Simulation summary

formula, space group, functional, result
KBeScS₃, "Cmcm, no. 63", r²SCAN, field gradient Vzz (K) -1.07 ×10²¹ V/m²; field gradient's asymmetry (K) 0.71; quadrupole coupling size (K) 1.56 MHz; highest NQR line (K) 0.841 MHz; field gradient Vzz (Be) -0.32 ×10²¹ V/m²; field gradient's asymmetry (Be) 0.49
RbMgTiBr6, C2/c, r2SCAN+U+rVV10, field gradient Vzz (Rb) -2.61 ×10²¹ V/m²; field gradient's asymmetry (Rb) 0.15; quadrupole coupling size (Rb) 8.42 MHz; highest NQR line (Rb) 4.22 MHz; field gradient Vzz (Mg) 0.107 ×10²¹ V/m²; field gradient's asymmetry (Mg) 0.79